Calculated properties

Compound & Space group & Functional & Remark & Result \\
\hline
InGaPSb & P2221 & DFT (LDA) & - & cell volume 208.5 Å³; number of formula units Z 2 \\
Zn$_3$PbSe$_4$ & R3m, #160 & PET-MAD-S 1.6+D3(BJ) (machine-learned potential) & - & cell volume (hexagonal axes, 24 atoms) 612.2 Å³ \\
C49 ZrSi$_2$ & - & DFT-PBEsol & - & cell volume (Z = 4) 195.7 Å³ \\
PbSi$_7$C$_2$Ge$_6$ & Imm2, #44 & DFT-HSE06 & - & cell volume 601.5 Å³; number of formula units Z 2; volume per atom 18.80 Å³ \\
Ga3P2Sb & P3m1 & DFT-r2SCAN & - & cell volume (Z = 2) 277.2 Å³ \\
Ga2AlAs3 & P3m1 & DFT-PBE & - & cell volume 142.2 Å³; number of formula units Z 1 \\
GaGd$_3$O & Pm$\bar{3}$m, #221 & r2SCAN+rVV10 & - & cell volume (Z = 1) 106.1 Å³ \\
Ga4PAs2Sb & Pmm2 & MACE-MPA-0 (machine-learned potential) & - & cell volume (8 atoms) 194.1 Å³ \\
Nd$_2$CN$_2$O$_2$ & P$\bar{3}$m1, #164 & MACE-MPA-0 (machine-learned potential) & - & cell volume 110.4 Å³; number of atoms in the cell 7; volume per atom 15.77 Å³ \\
CrP$_2$ & P$\bar{6}$m2, #187 & vdW-DF3-opt1 & - & cell volume 42.67 Å³; number of atoms in the cell 3 \\
In$_3$YO$_6$ & Pc, #7 & DFT-r2SCAN & - & cell volume 254.8 Å³; number of atoms in the cell 20; volume per atom 12.74 Å³ \\
VTaZr$_2$Ge$_2$ & Immm, #71 & DFT-PBEsol & - & cell volume (12 atoms) 206.9 Å³ \\
C49-TiSi$_2$ & - & DFT-HSE06 & - & cell volume (12 atoms) 168.1 Å³ \\
InFe$_2$Mn & Fm$\bar{3}$m, #225 & DFT (LDA) & not the ground state; doubtful & cell volume 195.6 Å³; number of atoms in the cell 16 \\
Ga$_2$In$_3$P$_4$As & Imm2, #44 & DFT-r2SCAN & - & cell volume 479.4 Å³; number of formula units Z 2 \\
Nd2Ti2O7 & P21 & r2SCAN+D4 & - & cell volume (44 atoms) 541.6 Å³ \\
In$_2$KCSb & P4mm, #99 & TPSS & - & cell volume (Z = 1) 143.3 Å³ \\
Ag$_3$Zr$_2$Hf & I4/mmm, #139 & DFT-r2SCAN & - & cell volume (Z = 4) 466.7 Å³ \\
In$_4$Se$_3$S & P3m1, #156 & PBE+D3(BJ) & - & cell volume 226.0 Å³; number of atoms in the cell 8 \\
Rb$_5$HBr$_3$F & Cm, #8 & SevenNet-l3i5 (machine-learned potential) & - & cell volume (20 atoms) 755.6 Å³ \\
Ni$_3$Sn & Pmmn, #59 & PET-OMat-S (machine-learned potential) & - & cell volume (8 atoms) 103.3 Å³ \\
RuY & Pm$\bar{3}$m, #221 & DFT-PBE & - & cell volume 39.50 Å³; number of atoms in the cell 2 \\
AlZnLa & P$\bar{6}$m2, #187 & DFT-r2SCAN & - & cell volume 71.97 Å³; number of atoms in the cell 3 \\
Ge$_2$Bi$_2$O$_5$ & P$\bar{3}$m1, #164 & DFT (LDA) & - & cell volume (Z = 1) 131.0 Å³ \\
Si2CGe & Pmn21 & PET-OMat-S (machine-learned potential) & - & cell volume 120.5 Å³; number of formula units Z 2 \\
BiSc$_6$As$_2$Se$_3$ & C2/m, #12 & PET-OMat-S (machine-learned potential) & - & cell volume 521.6 Å³; number of atoms in the cell 24 \\
KGeP & R3m, #160 & DFT (LDA) & - & cell volume (hexagonal axes) 216.7 Å³; number of atoms in the cell 9 \\
VO2F·H2O & Cm & r2SCAN+rVV10 & - & cell volume (14 atoms) 141.3 Å³ \\
TiMo5AlAg & #25 & DFT-PBEsol & - & cell volume (8 atoms) 122.4 Å³ \\
Ir$_5$FeSc$_2$B$_2$ & P4/mbm, #127 & DFT-r2SCAN & - & cell volume (20 atoms) 265.6 Å³ \\
W2MoGe6 & C222 & DFT-PBEsol & - & cell volume 269.4 Å³; number of atoms in the cell 18; volume per atom 14.97 Å³ \\
MnP-type ZrTe & - & HISS & - & cell volume 193.7 Å³; number of atoms in the cell 8; volume per atom 24.21 Å³ \\